Calculated properties

Al3O3N in Pnma, no. 62 was studied in r2SCAN shifted to the HSE06 gap, where its refractive index at long wavelengths equals 1.80, its electronic permittivity equals 3.23, its refractive index at 589 nm equals 1.81, its birefringence at long wavelengths equals 0.010, its birefringence at 589 nm equals 0.010 and its Abbe number equals 67. NbBr3F6 in P-1 was studied in r2SCAN+rVV10 shifted to the HSE06 gap, where its refractive index at long wavelengths equals 1.79, its electronic permittivity equals 3.22, its refractive index at 589 nm equals 1.85, its birefringence at long wavelengths equals 0.482, its birefringence at 589 nm equals 0.569 and its Abbe number equals 17. Mg14ZnVO16 in Pmmm was studied in r2SCAN+U shifted to the HSE06 gap, where its refractive index at long wavelengths equals 1.75, its electronic permittivity equals 3.06, its refractive index at 589 nm equals 1.77, its birefringence at long wavelengths equals 0.013, its birefringence at 589 nm equals 0.016 and its Abbe number equals 53. Within r2SCAN+rVV10 shifted to the HSE06 gap, Sn2K2Se5 in C2/c, no. 15 is found to have a refractive index at long wavelengths of 2.58, an electronic permittivity of 6.68, a refractive index at 589 nm of 3.10, a birefringence at long wavelengths of 0.229, a birefringence at 589 nm of 0.577 and an onset of direct absorption at 1 per μm of 1.98 eV. Within r2SCAN+U+rVV10 shifted to the HSE06 gap, Cd3MnCl8 in R-3m is found to have a refractive index at long wavelengths of 1.84, an electronic permittivity of 3.38, a refractive index at 589 nm of 1.87, a birefringence at long wavelengths of 0.044, a birefringence at 589 nm of 0.048 and a Abbe number of 38. In2PaCl6 in P21/c was studied in r2SCAN+rVV10 shifted to the HSE06 gap, where its refractive index at long wavelengths equals 1.89, its electronic permittivity equals 3.55, its refractive index at 589 nm equals 1.93, its birefringence at long wavelengths equals 0.010, its birefringence at 589 nm equals 0.011 and its Abbe number equals 29. Tl3NpO6 in Fm-3m was studied in r2SCAN shifted to the HSE06 gap, where its refractive index at long wavelengths equals 2.60, its electronic permittivity equals 6.74, its refractive index at 589 nm equals 2.90, its onset of direct absorption at 1 per μm equals 1.78 eV, its theoretical onset above band gap equals 0.25 eV and its onset of direct absorption at 10 per μm equals 2.92 eV. MgCrV(PO4)2F2 in P1 was studied in r2SCAN+U shifted to the HSE06 gap, where its refractive index at long wavelengths equals 1.70, its electronic permittivity equals 2.88, its refractive index at 589 nm equals 1.72, its birefringence at long wavelengths equals 0.083, its birefringence at 589 nm equals 0.093 and its Abbe number equals 39. Pt3Ba4O9 in P1, no. 1 was studied in r2SCAN shifted to the HSE06 gap, where its refractive index at long wavelengths equals 2.19, its electronic permittivity equals 4.81, its refractive index at 589 nm equals 2.26, its birefringence at long wavelengths equals 0.175, its birefringence at 589 nm equals 0.204 and its Abbe number equals 22. CsCrUO6(OH)·H2O in P21/c, no. 14 was studied in r2SCAN shifted to the HSE06 gap, where its refractive index at long wavelengths equals 1.83, its electronic permittivity equals 3.36, its refractive index at 589 nm equals 1.89, its birefringence at long wavelengths equals 0.029, its birefringence at 589 nm equals 0.017 and its Abbe number equals 19. Within r2SCAN shifted to the HSE06 gap, LuAlCO in P63mc is found to have a refractive index at long wavelengths of 2.51, an electronic permittivity of 6.28, a refractive index at 589 nm of 2.66, a birefringence at long wavelengths of 0.212, a birefringence at 589 nm of 0.282 and an onset of direct absorption at 1 per μm of 3.40 eV. Within r2SCAN+U+rVV10 shifted to the HSE06 gap, MnCuTlCl5 in C2/c, no. 15 is found to have a refractive index at long wavelengths of 2.31, an electronic permittivity of 5.35, a refractive index at 589 nm of 1.48, a birefringence at long wavelengths of 0.488, a birefringence at 589 nm of 1.048 and an onset of direct absorption at 1 per μm of 1.30 eV. DyGdLi2F8 in I-4, no. 82 was studied in r2SCAN shifted to the HSE06 gap, where its refractive index at long wavelengths equals 1.46, its electronic permittivity equals 2.14, its refractive index at 589 nm equals 1.47, its birefringence at long wavelengths equals 0.013, its birefringence at 589 nm equals 0.013 and its Abbe number equals 130. Within r2SCAN shifted to the HSE06 gap, CsSiBO4 in Pna21, no. 33 is found to have a refractive index at long wavelengths of 1.65, an electronic permittivity of 2.71, a refractive index at 589 nm of 1.66, a birefringence at long wavelengths of 0.001, a birefringence at 589 nm of 0.002 and a Abbe number of 80. Within r2SCAN shifted to the HSE06 gap, SnTi2O6 in P-31m, no. 162 is found to have a refractive index at long wavelengths of 2.26, an electronic permittivity of 5.12, a refractive index at 589 nm of 2.35, a birefringence at long wavelengths of 0.142, a birefringence at 589 nm of 0.155 and a Abbe number of 21. Within r2SCAN shifted to the HSE06 gap, CuSe2O5 in P21/c, no. 14 is found to have a refractive index at long wavelengths of 1.90, an electronic permittivity of 3.63, a refractive index at 589 nm of 1.95, a birefringence at long wavelengths of 0.080, a birefringence at 589 nm of 0.087 and a Abbe number of 30.